Calculated properties

* C10H20O2 (P21): r²SCAN+rVV10 cell volume V (64 atoms) 489.6 Å³, volume per atom 7.650 Å³
* ZrNbTa2Si2 (P4mm): MACE-MPA-0 (machine-learned potential) cell volume V (Z = 1) 105.0 Å³
* Ba3As2Bi (P-62m): r2SCAN cell volume V (Z = 2) 475.3 Å³
* romarchite (tin(II) oxide): PBE+D3(BJ) cell volume V (Z = 2) 69.90 Å³, volume per atom 17.48 Å³
* defect chalcopyrite mercury indium selenide: PET-MAD-S 1.6+D3(BJ) (machine-learned potential) cell volume V 400.9 Å³, number of atoms in the cell 14
* SrBeSbH (P3m1): PBEsol cell volume V (4 atoms) 73.93 Å³
* Cd5SeTe4 (I-4): PBEsol cell volume V 658.5 Å³, number of formula units Z 2
* YZrP2 (R-3m): PBEsol cell volume V (hexagonal axes) 236.4 Å³, number of formula units Z 3